{"compound": "Rb2CdInBr5", "space_group": "Cmc2_1", "method": "r²SCAN+rVV10", "5p-projected electron count per In site in the occupied bands": 0.9, "4p-projected electron count per Br site in the occupied bands": 5.6, "occupied Br 4p band center relative to the valence band maximum [eV]": -2.36}
{"compound": "La3Co2Ga2", "space_group": "Immm", "method": "r²SCAN", "5d-projected electron count per La site in the occupied bands": 2.2, "DOS-weighted average of E − EF over occupied La 5d states [eV]": -1.75, "4f-projected electron count per La site in the occupied bands": 0.2, "DOS-weighted average of E − EF over occupied La 4f states [eV]": -1.20, "3d-projected electron count per Co site in the occupied bands": 7.8, "DOS-weighted average of E − EF over occupied Co 3d states [eV]": -1.87}
{"compound": "Cu2IrS4", "space_group": "Imma", "method": "r²SCAN", "3d-projected electron count per Cu site in the occupied bands": 9.5, "DOS-weighted average of E − EF over occupied Cu 3d states [eV]": -2.99, "5d-projected electron count per Ir site in the occupied bands": 7.4, "DOS-weighted average of E − EF over occupied Ir 5d states [eV]": -3.29, "3p-projected electron count per S site in the occupied bands": 4.6, "DOS-weighted average of E − EF over occupied S 3p states [eV]": -3.90}
{"compound": "KNO3 phase IV", "space_group": "Pnma", "method": "r²SCAN", "3p-projected electron count per K site in the occupied bands": 6.0, "occupied K 3p band center relative to the valence band maximum [eV]": -11.41, "2p-projected electron count per N site in the occupied bands": 1.8, "occupied N 2p band center relative to the valence band maximum [eV]": -7.61, "2p-projected electron count per O site in the occupied bands": 4.5, "occupied O 2p band center relative to the valence band maximum [eV]": -2.97}
{"compound": "HfFeCoSn", "space_group": "F-43m", "method": "r²SCAN", "5d-projected electron count per Hf site in the occupied bands": 3.3, "DOS-weighted average of E − EF over occupied Hf 5d states [eV]": -2.72, "3d-projected electron count per Fe site in the occupied bands": 7.0, "DOS-weighted average of E − EF over occupied Fe 3d states [eV]": -1.74, "3d-projected electron count per Co site in the occupied bands": 7.9, "DOS-weighted average of E − EF over occupied Co 3d states [eV]": -2.26}
{"compound": "La2NiRhGe4", "space_group": "Amm2", "method": "r²SCAN", "4d-projected electron count per Rh site in the occupied bands": 8.4, "DOS-weighted average of E − EF over occupied Rh 4d states [eV]": -2.79, "4s-projected electron count per Ge site in the occupied bands": 1.4, "DOS-weighted average of E − EF over occupied Ge 4s states [eV]": -8.81, "4p-projected electron count per Ge site in the occupied bands": 2.8, "DOS-weighted average of E − EF over occupied Ge 4p states [eV]": -3.03}
{"compound": "U2O2Te", "space_group": "I4/mmm", "method": "r²SCAN", "5s-projected electron count per Te site in the occupied bands": 1.6, "DOS-weighted average of E − EF over occupied Te 5s states [eV]": -12.15, "5p-projected electron count per Te site in the occupied bands": 4.4, "DOS-weighted average of E − EF over occupied Te 5p states [eV]": -3.71}
{"compound": "Sr4PdPt", "space_group": "P4/mmm", "method": "r²SCAN", "4d-projected electron count per Pd site in the occupied bands": 9.8, "DOS-weighted average of E − EF over occupied Pd 4d states [eV]": -2.82, "5d-projected electron count per Pt site in the occupied bands": 9.6, "DOS-weighted average of E − EF over occupied Pt 5d states [eV]": -2.92}
{"compound": "CaTe2F10", "space_group": "C2/c", "method": "r²SCAN+rVV10", "5s-projected electron count per Te site in the occupied bands": 1.6, "occupied Te 5s band center relative to the valence band maximum [eV]": -7.29, "5p-projected electron count per Te site in the occupied bands": 1.5, "occupied Te 5p band center relative to the valence band maximum [eV]": -4.35, "2p-projected electron count per F site in the occupied bands": 5.6, "occupied F 2p band center relative to the valence band maximum [eV]": -2.86}
{"compound": "SrPd2CuGa4", "space_group": "R-3m", "method": "r²SCAN", "4d-projected electron count per Pd site in the occupied bands": 9.3, "DOS-weighted average of E − EF over occupied Pd 4d states [eV]": -3.71, "3d-projected electron count per Cu site in the occupied bands": 9.7, "DOS-weighted average of E − EF over occupied Cu 3d states [eV]": -3.67, "4s-projected electron count per Ga site in the occupied bands": 1.2, "DOS-weighted average of E − EF over occupied Ga 4s states [eV]": -6.53}
{"compound": "La3Y2Sn3", "space_group": "P6_3/mcm", "method": "r²SCAN", "5s-projected electron count per Sn site in the occupied bands": 1.3, "DOS-weighted average of E − EF over occupied Sn 5s states [eV]": -7.17, "5p-projected electron count per Sn site in the occupied bands": 3.0, "DOS-weighted average of E − EF over occupied Sn 5p states [eV]": -1.84}
{"compound": "VFe4Al3", "space_group": "P4/mmm", "method": "r²SCAN", "3d-projected electron count per V site in the occupied bands": 3.9, "DOS-weighted average of E − EF over occupied V 3d states [eV]": -2.77, "3d-projected electron count per Fe site in the occupied bands": 7.0, "DOS-weighted average of E − EF over occupied Fe 3d states [eV]": -2.18, "3p-projected electron count per Al site in the occupied bands": 2.4, "DOS-weighted average of E − EF over occupied Al 3p states [eV]": -4.06}
{"compound": "Ba6Mn5OS15", "space_group": "C222_1", "method": "r²SCAN", "3p-projected electron count per S site in the occupied bands": 4.9, "occupied S 3p band center relative to the valence band maximum [eV]": -2.37}
{"compound": "In2(SO4)3·5H2O", "space_group": "P-1", "method": "r²SCAN+rVV10", "5s-projected electron count per In site in the occupied bands": 0.5, "occupied In 5s band center relative to the valence band maximum [eV]": -6.78, "5p-projected electron count per In site in the occupied bands": 0.8, "occupied In 5p band center relative to the valence band maximum [eV]": -5.04, "1s-projected electron count per H site in the occupied bands": 0.4, "occupied H 1s band center relative to the valence band maximum [eV]": -6.85}
{"compound": "Mg2CuZn2", "space_group": "Pmmn", "method": "r²SCAN", "3d-projected electron count per Cu site in the occupied bands": 9.8, "DOS-weighted average of E − EF over occupied Cu 3d states [eV]": -3.40, "3d-projected electron count per Zn site in the occupied bands": 10, "DOS-weighted average of E − EF over occupied Zn 3d states [eV]": -7.58}
{"compound": "NaTl2AsO4", "space_group": "P2_1/m", "method": "r²SCAN", "4p-projected electron count per As site in the occupied bands": 1.2, "occupied As 4p band center relative to the valence band maximum [eV]": -4.75, "2p-projected electron count per O site in the occupied bands": 5.0, "occupied O 2p band center relative to the valence band maximum [eV]": -2.43}
{"compound": "Mn3Nb(PO4)6", "space_group": "R3", "method": "r²SCAN+U", "2p-projected electron count per O site in the occupied bands": 4.9, "DOS-weighted average of E − EF over occupied O 2p states [eV]": -2.93}
{"compound": "GdRu4B4", "space_group": "I4_1/acd", "method": "r²SCAN", "2p-projected electron count per B site in the occupied bands": 2.4, "DOS-weighted average of E − EF over occupied B 2p states [eV]": -4.18}
{"compound": "CuTeSe3", "space_group": "P-1", "method": "r²SCAN+rVV10", "4p-projected electron count per Se site in the occupied bands": 4.4, "DOS-weighted average of E − EF over occupied Se 4p states [eV]": -3.31}
{"compound": "VCrB4", "space_group": "Immm", "method": "r²SCAN", "3d-projected electron count per V site in the occupied bands": 3.9, "DOS-weighted average of E − EF over occupied V 3d states [eV]": -3.06, "3d-projected electron count per Cr site in the occupied bands": 5.0, "DOS-weighted average of E − EF over occupied Cr 3d states [eV]": -2.93, "2p-projected electron count per B site in the occupied bands": 2.6, "DOS-weighted average of E − EF over occupied B 2p states [eV]": -6.00}
{"compound": "BaSrPdCu", "space_group": "R3m", "method": "r²SCAN+rVV10", "5p-projected electron count per Ba site in the occupied bands": 6.0, "DOS-weighted average of E − EF over occupied Ba 5p states [eV]": -14.18, "4d-projected electron count per Pd site in the occupied bands": 9.7, "DOS-weighted average of E − EF over occupied Pd 4d states [eV]": -2.98, "3d-projected electron count per Cu site in the occupied bands": 9.8, "DOS-weighted average of E − EF over occupied Cu 3d states [eV]": -2.76}
{"compound": "CuNiCr2O8", "space_group": "C2/m", "method": "r²SCAN+U", "2p-projected electron count per O site in the occupied bands": 4.7, "occupied O 2p band center relative to the valence band maximum [eV]": -3.05}
{"compound": "Mg30ZnNiO32", "space_group": "P4/mmm", "method": "r²SCAN+U", "3d-projected electron count per Zn site in the occupied bands": 9.9, "occupied Zn 3d band center relative to the valence band maximum [eV]": -4.81, "3d-projected electron count per Ni site in the occupied bands": 8.2, "occupied Ni 3d band center relative to the valence band maximum [eV]": -2.80, "2p-projected electron count per O site in the occupied bands": 5.5, "occupied O 2p band center relative to the valence band maximum [eV]": -2.64}
{"compound": "Pd15Zn4Sb", "space_group": "P4/mmm", "method": "r²SCAN", "4d-projected electron count per Pd site in the occupied bands": 9.4, "DOS-weighted average of E − EF over occupied Pd 4d states [eV]": -2.65, "3d-projected electron count per Zn site in the occupied bands": 10, "DOS-weighted average of E − EF over occupied Zn 3d states [eV]": -6.99, "5s-projected electron count per Sb site in the occupied bands": 1.6, "DOS-weighted average of E − EF over occupied Sb 5s states [eV]": -9.67}
{"compound": "PdAuGe2", "space_group": "P2_1/m", "method": "r²SCAN", "4p-projected electron count per Ge site in the occupied bands": 2.6, "DOS-weighted average of E − EF over occupied Ge 4p states [eV]": -3.94}
{"compound": "U3TiGe5", "space_group": "P6_3/mcm", "method": "r²SCAN", "6d-projected electron count per U site in the occupied bands": 2.9, "DOS-weighted average of E − EF over occupied U 6d states [eV]": -3.21, "5f-projected electron count per U site in the occupied bands": 2.9, "DOS-weighted average of E − EF over occupied U 5f states [eV]": -0.76, "3d-projected electron count per Ti site in the occupied bands": 2.9, "DOS-weighted average of E − EF over occupied Ti 3d states [eV]": -1.62}
{"compound": "DyIrGe2", "space_group": "Immm", "method": "r²SCAN", "4p-projected electron count per Ge site in the occupied bands": 2.8, "DOS-weighted average of E − EF over occupied Ge 4p states [eV]": -3.52}
{"compound": "SnSe", "space_group": "I4mm", "method": "r²SCAN+rVV10", "5s-projected electron count per Sn site in the occupied bands": 1.9, "occupied Sn 5s band center relative to the valence band maximum [eV]": -6.31, "5p-projected electron count per Sn site in the occupied bands": 1.8, "4p-projected electron count per Se site in the occupied bands": 4.5, "occupied Se 4p band center relative to the valence band maximum [eV]": -3.57}
{"compound": "CaAu10Ga2", "space_group": "Fmmm", "method": "r²SCAN", "5d-projected electron count per Au site in the occupied bands": 9.7, "DOS-weighted average of E − EF over occupied Au 5d states [eV]": -4.63, "4s-projected electron count per Ga site in the occupied bands": 1.2, "DOS-weighted average of E − EF over occupied Ga 4s states [eV]": -7.61, "4p-projected electron count per Ga site in the occupied bands": 2.6, "DOS-weighted average of E − EF over occupied Ga 4p states [eV]": -4.57}
{"compound": "C22H18Ag4N4O8", "space_group": "P-1", "method": "r²SCAN+rVV10", "2p-projected electron count per N site in the occupied bands": 3.4, "occupied N 2p band center relative to the valence band maximum [eV]": -5.25, "1s-projected electron count per H site in the occupied bands": 0.6, "occupied H 1s band center relative to the valence band maximum [eV]": -5.64}
{"compound": "Mg2BiS", "space_group": "R-3m", "method": "r²SCAN", "6s-projected electron count per Bi site in the occupied bands": 1.9, "DOS-weighted average of E − EF over occupied Bi 6s states [eV]": -11.28, "6p-projected electron count per Bi site in the occupied bands": 4.3, "DOS-weighted average of E − EF over occupied Bi 6p states [eV]": -2.80, "3p-projected electron count per S site in the occupied bands": 5.4, "DOS-weighted average of E − EF over occupied S 3p states [eV]": -5.09}
{"compound": "C16H12N2O5Pb", "space_group": "C2/c", "method": "r²SCAN+rVV10", "6p-projected electron count per Pb site in the occupied bands": 1.0, "occupied Pb 6p band center relative to the valence band maximum [eV]": -3.28, "2p-projected electron count per C site in the occupied bands": 2.6, "occupied C 2p band center relative to the valence band maximum [eV]": -5.57, "2p-projected electron count per O site in the occupied bands": 4.6, "occupied O 2p band center relative to the valence band maximum [eV]": -3.41}